DFT results

We ran PET-OMAD-S (machine-learned potential) on MgNb3 (Pm-3m) and found that its volume of the conventional unit cell is 71.96 Å³, its number of formula units Z is 1 and its volume per atom is 17.99 Å³.
When EuMn₂P₂ (P3̄m1, trigonal) is calculated with r2SCAN, the volume of the unit cell is 99.50 Å³ and the number of formula units Z is 1.
We ran PBE on Y₃Sc₂In₃N₈ (Pm, monoclinic) and found that its conventional cell volume is 262.9 Å³ and its number of formula units Z is 1.
We ran PBE on tetragonal WSi₂ (I4/mmm, tetragonal) and found that its volume of the unit cell is 82.25 Å³ and its number of atoms in the cell is 6.